First-principles data

Formula & Space group & Functional & Electron band mass [m0] \\
\hline
NdPr2Cs3Se6 & C2/m & r²SCAN+rVV10 & 0.49 \\